Simulation summary

HSE06 run on Ti₄PtAg (P4/mmm) finished: lowest zone-center optical phonon frequency (negative if imaginary) = 86.54 1/cm
r²SCAN+rVV10 shifted to the HSE06 gap run on Bi₄O₄ICl₃ (P4mm) finished: long-wavelength refractive index = 2.44, ε_inf = 5.94, refractive index at a wavelength of 589 nm = 2.56, long-wavelength birefringence = 0.173, birefringence at 589 nm = 0.200, absorption threshold for vertical transitions at α = 1 μm⁻¹ = 3.34 eV